Calculated properties

yttrium iridium copper germanide (Y₂IrCu₃Ge₄) [P4̄m2]
functional: DFT (r2SCAN)
unscreened intraband plasma energy: 4.57 eV
minimum unscreened plasma energy over polarizations: 4.05 eV
lowest-energy plasmon: 16.13 eV
localized surface plasmon resonance quality factor −ε1/ε2 at 633 nm: 0.24
total solar absorptance of an opaque surface: 39 %
daylight transmission at 10 nm thickness: 28 %

gold tin selenide (AuSn₅Se₄) [I4/mmm]
functional: r²SCAN+rVV10
unscreened intraband plasma energy: 4.36 eV
minimum unscreened plasma energy over polarizations: 4.18 eV
lowest-energy plasmon: 15.46 eV
localized surface plasmon resonance quality factor −ε1/ε2 at 633 nm: 0.00
total solar absorptance of an opaque surface: 39 %
daylight transmission at 10 nm thickness: 14 %

intermetallic Sr₂Pt₃AuIn₄ [P4̄m2]
functional: DFT (r2SCAN)
unscreened intraband plasma energy: 4.65 eV
minimum unscreened plasma energy over polarizations: 3.57 eV
lowest-energy plasmon: 10.39 eV
localized surface plasmon resonance quality factor −ε1/ε2 at 633 nm: 0.81
total solar absorptance of an opaque surface: 32 %
daylight transmission at 10 nm thickness: 34 %

intermetallic Ti₂Ga₃ [P4/m]
functional: DFT (r2SCAN)
unscreened intraband plasma energy: 3.61 eV
minimum unscreened plasma energy over polarizations: 2.92 eV
lowest-energy plasmon: 16.14 eV
total solar absorptance of an opaque surface: 46 %
daylight transmission at 10 nm thickness: 23 %
energy width ΔE of the hyperbolic window: 0.00 eV